Calculations on GeVO4 in I4_1md, No. 109 with Boltzmann equation in r2SCAN+U (remark: without scattering by spins) yield a lattice thermal conductivity anisotropy κ_max/κ_min at 300 K (r2SCAN+U) of 1.3, a lowest directional κL at 300 K (r²SCAN+U) of 17.19 W/m-K and a directionally averaged κL at 300 K (BTE, r2SCAN+U) of 18.82 W/m-K.